According to r²SCAN, ordered BaAu<sub>2</sub>Ge<sub>1.5</sub>Si<sub>0.5</sub> (P-4m2, no. 115) has an energy above hull of 43 meV/atom, a cohesive energy of 3.91 eV/atom, a states at Fermi level of 0.41 per eV per atom, an unenhanced Sommerfeld coefficient of 4.80 mJ/(mol K²), a density of 9.69 g/cm³ and a formation energy with spin-orbit coupling of -0.525 eV/atom.
According to r²SCAN, arsenopyrite-type RhSb<sub>2</sub> has a vibrational entropy (50 K) of 9.6 J/(mol K), a vibrational entropy (100 K) of 34.8 J/(mol K), a vibrational entropy (200 K) of 76.2 J/(mol K), a vibrational entropy (298 K) of 103.8 J/(mol K), a vibrational entropy (600 K) of 154.8 J/(mol K) and a vibrational entropy (1000 K) of 192.6 J/(mol K).
According to PBEsol+DMFT, Ti<sub>4</sub>GaSiC<sub>2</sub> (P-6m2, no. 187) has an electronic heat capacity coefficient γ of 6.872 mJ/(mol K²).
According to r²SCAN, RuPSe (P2<sub>1</sub>/c, no. 14) has a lowest optical phonon at the zone centre (negative if imaginary) of 137.5 cm⁻¹, a mean linear thermal expansion coefficient at 300 K of 6.333 10⁻⁶/K, a mean Grüneisen parameter at 300 K of 1.407, a heat capacity at constant pressure at 300 K of 66.12 J/(mol K) and an entropy at 298.15 K of 68.67 J/(mol K).
At the PBEsol+DMFT at 600 K with a fixed double counting level, scandium iron silicide (ScFe<sub>2</sub>Si<sub>2</sub>) (Pbcm, no. 57) shows a magnetic ions' share of the states at the poorer edge of the gap by DMFT, taken as 0 if there is no gap or a wide band sets it of 0.00 % and an electronic heat capacity coefficient by DMFT of 42.5 mJ/(mol K²).
According to r²SCAN, Zr3Rh4P4 (Immm) has an energy above hull of 93 meV/atom, a cohesive energy of 5.95 eV/atom, a states at Fermi level of 0.41 per eV per atom, an unenhanced Sommerfeld coefficient of 10.7 mJ/(mol K²) and a density of 8.07 g/cm³.
At the r²SCAN level, the Mg-Ir-In compound MgIrIn<sub>2</sub> (Cmcm, no. 63) shows an energy above hull of 17 meV/atom, a cohesive energy of 3.73 eV/atom, a states at Fermi level of 0.34 per eV per atom, an unenhanced Sommerfeld coefficient of 3.20 mJ/(mol K²), a density of 9.14 g/cm³ and a formation energy with spin-orbit coupling of -0.310 eV/atom.
At the PBEsol+DMFT level, the Pt-Rh-Al compound PtRh<sub>5</sub>Al<sub>6</sub> (Cmmm, no. 65) shows an electronic heat capacity coefficient γ of 8.41 mJ/(mol K²).
According to GGA-PBEsol, hafnium germanide (HfGe) (Fm-3m, no. 225) has a mean linear thermal expansion coefficient at 300 K of 8.207 10⁻⁶/K, a mean Grüneisen parameter at 300 K of 1.525, a heat capacity at constant pressure at 300 K of 48.10 J/(mol K) and an entropy at 298.15 K of 68.62 J/(mol K).
At the r2SCAN+rVV10 level, Cu3AsTe4 (Pmn21) shows an energy above hull of 24 meV/atom, a cohesive energy of 3.21 eV/atom, a states at Fermi level of 0.39 per eV per atom, an unenhanced Sommerfeld coefficient of 7.44 mJ/(mol K²), a density of 6.19 g/cm³ and a formation energy with spin-orbit coupling of -0.029 eV/atom.
Measurements on Bi2O3 (P21/c) find a standard entropy of 151.5 J/(mol K) (298.15 K). At the a learned potential, harmonic, on a structure that the potential relaxed and DFT didn't level, bismuth oxide (Bi<sub>2</sub>O<sub>3</sub>) (P3, no. 143) shows a ratio of the lowest phonon gap's upper edge to its lower (1 if there is no gap) by a learned potential of 1, a zero-point energy by a learned potential of 47.4 meV per atom and a vibrational entropy at 298 K by a learned potential of 145.5 J/(mol K).
According to r²SCAN, the Sr-Pd-Bi compound Sr<sub>2</sub>Pd<sub>6</sub>Bi (C2/m, no. 12) has an energy above hull of 45 meV/atom, a cohesive energy of 3.90 eV/atom, a states at Fermi level of 0.51 per eV per atom, an unenhanced Sommerfeld coefficient of 10.89 mJ/(mol K²), a density of 9.08 g/cm³ and a formation energy with spin-orbit coupling of -0.493 eV/atom.
At the r²SCAN level, the Y-Rh-Zn compound YRhZn<sub>11</sub> (C2/m, no. 12) shows an energy above hull of 32 meV/atom, a cohesive energy of 2.27 eV/atom, a states at Fermi level of 0.32 per eV per atom, an unenhanced Sommerfeld coefficient of 10.0 mJ/(mol K²) and a density of 7.68 g/cm³.
According to r²SCAN, the Ca-Rh-Zn compound Ca<sub>5</sub>Rh<sub>2</sub>Zn<sub>5</sub> (C2/m, no. 12) has an energy above hull of 71 meV/atom, a cohesive energy of 2.73 eV/atom, a states at Fermi level of 0.50 per eV per atom, an unenhanced Sommerfeld coefficient of 14.3 mJ/(mol K²) and a density of 4.36 g/cm³.
At the r²SCAN level, Sr2Rh6As5 (I4/mmm) shows an energy above hull of 1 meV/atom, a cohesive energy of 4.70 eV/atom, a states at Fermi level of 0.44 per eV per atom, an unenhanced Sommerfeld coefficient of 13.7 mJ/(mol K²) and a density of 7.89 g/cm³.
At the r2SCAN+U level, NiSbO2 (R-3m) shows an energy above hull of 285 meV/atom, a states at Fermi level of 0.20 per eV per atom, an unenhanced Sommerfeld coefficient of 1.88 mJ/(mol K²), a density of 6.80 g/cm³ and a formation energy with spin-orbit coupling of -0.976 eV/atom.